Computed values

| compound | space group | case | functional | remark | result |
|---|---|---|---|---|---|
| Ti3Ir2Sn3 | P-62m | - | r2SCAN | - | elastic constant (C11) 241 GPa; elastic constant (C12) 115 GPa; elastic constant (C13) 88.7 GPa; elastic constant (C33) 277 GPa; elastic constant (C44) 69.8 GPa |
| cubic PbS (100)/SiO2 (001) (I-42d) interface | - | - | r2SCAN+rVV10 with HSE06 band edges | - | valence offset (film less substrate) 4.09 eV; conduction offset (film less substrate) -3.30 eV |
| monoclinic zirconium oxide | P21/c | nearest-neighbor F_O–Ca_Zr pair | r2SCAN | - | binding energy (positive if they attract) (Ca_Zr(-2) + F_O(+1) → Ca_Zr–F_O(-1)) 0.86 eV |
| C6H4Ag2N8 | Pna21 | v_Ag, 4a site at x = 0.15, y = 0.79, z = 0.39, in equilibrium with the competing phases the host would decompose into | r2SCAN+rVV10 with HSE06 band edges | further charges may be stable | formation energy with Fermi level at valence band top (charge 0) 0.46 eV; formation energy with Fermi level at valence band top (charge -1) 1.84 eV |
| TlSbF4 | P21/c | - | r2SCAN | - | highest mode slope -6.1 cm-1/GPa; highest mode Gruneisen parameter -0.20; least Gruneisen parameter of modes from 50 cm-1 -1.1; bulk modulus 18 GPa |
| Ru2BC | P-6m2 | - | PBEsol | - | volume 9.8 Å³ per atom |
| NpPS4 | I41/acd | - | HSE06 | - | calculated band gap 2.93 eV |
| cubic InSb (100)/chalcopyrite CuBS2 (103) interface | - | - | r2SCAN+rVV10 with HSE06 band edges | - | valence offset (film less substrate) 1.37 eV; conduction offset (film less substrate) -1.28 eV |
| CuNiV4O12 | C2 | - | r2SCAN+U | - | other spins edge below the valence band top 0.11 eV; other spins edge above the conduction band bottom 0.87 eV |
| TiFe5 | Cmmm | - | r2SCAN | - | resistivity times mean free path along worst axis 13.5 ×10⁻¹⁶ Ω m²; spin polarisation of current 1 % |
| BaMg2O3 | Immm | - | HSE06 | - | least vertical distance from the electrons' band to the next, near its edge, in HSE06, up to 5 eV 2.16 eV |
| ordered Rb0.5K1.5InBr3 | C2/m | - | r2SCAN | - | r2SCAN gap without the coupling 3.38 eV |
| Sr11In3Al4 | Fm-3m | (111) surface, ending in Sr over Al and, on the other side, ending in Al over 3 Sr | r2SCAN | - | mean surface energy 0.48 J/m²; mean tensile surface stress averaged over directions 0.6 N/m |
| perovskite SrHfS3 | Pnma | Co on Hf's site | r2SCAN with HSE06 band edges | - | emission width at 300 K (electron capture at charge -1) 0.37 eV |
| Ba4PuRu3O12 | R-3m | - | r2SCAN | - | spin polarisation at Fermi level 100 % |
| Sr5In3 | I4/mcm | - | r2SCAN | - | magnetisation 0.011 T; spin polarisation at Fermi level 24 % |
| VCuGa2 | P4/mmm | Va_Ga^{0}, 32-atom simulation cell, with respect to the elemental phases | r2SCAN | doubtful | formation energy 1.73 eV |
| ordered Sr0.5Ca0.5MgAg2 | R-3m | - | r2SCAN | - | states at the Fermi level per eV per atom of its element (Sr 4d) 0.67; states at the Fermi level per eV per atom of its element (Ca 3d) 0.49; states at the Fermi level per eV per atom of its element (Ag 4d) 0.027 |
| Heusler Pd2TiAl | Fm-3m | - | r2SCAN | - | electrons per atom (filled shells, Pd 4d) 9.3; band centre from the Fermi level (filled shells, Pd 4d) -3.98 eV; electrons per atom (filled shells, Ti 3d) 2.7; band centre from the Fermi level (filled shells, Ti 3d) -2.43 eV; electrons per atom (filled shells, Al 3p) 2.5; band centre from the Fermi level (filled shells, Al 3p) -3.41 eV |
| Co2PdPt3 | P4/mmm | - | r2SCAN | - | field gradient Vzz (Co) -5.35 ×10²¹ V/m²; field gradient's asymmetry (Co) 0.00; quadrupole coupling size (Co) 54.3 MHz; highest NQR line (Co) 11.6 MHz |
| Ba2SH2 | P-3m1 | at 1.5 GPa | PBEsol | - | lowest optical phonon at the zone centre (negative if imaginary) 76.05 cm⁻¹; mean electronic relative permittivity 4.494; long-wavelength refractive index (mean over directions) 2.120; birefringence (extraordinary less ordinary index) 0.015 |
| RbBa2BiO5 | Immm | - | r2SCAN | - | vibrational free energy (50 K) 42 meV/atom; vibrational free energy (100 K) 38 meV/atom; vibrational free energy (200 K) 20 meV/atom; vibrational free energy (298 K) -7 meV/atom; vibrational free energy (600 K) -131 meV/atom; vibrational free energy (1000 K) -354 meV/atom |
| ordered Cd0.8Zn0.2Te | I-4 | v_Zn^{0}, zinc chemical potential at its upper limit | r2SCAN+rVV10 | - | formation energy 2.72 eV |
| Ti6In2S | P-62m | - | r2SCAN | - | calculated band gap 0.00 eV |